Simulation summary

crystal; symmetry; method; volume of the unit cell (20 atoms) [Å³]
KSrBiTeO6; No. 7; DFT-r2SCAN; 292.6